Simulation summary

When a (001)-oriented surface of Ni5Pd3 (P4/mmm, tetragonal) is calculated with the study of adsorption in HSE06+D4 (starting from r2SCAN's structures) (remark: on one of two sides that nearly tie), the adsorption energy E_ads of OH calculated using HSE06 with the D4 dispersion correction is 0.59 eV, the adsorption energy ΔE_Cl calculated with HSE06+D4 is -1.09 eV and the HSE06+D4 adsorption energy difference ΔE_Cl* − ΔE_OH* is -1.68 eV.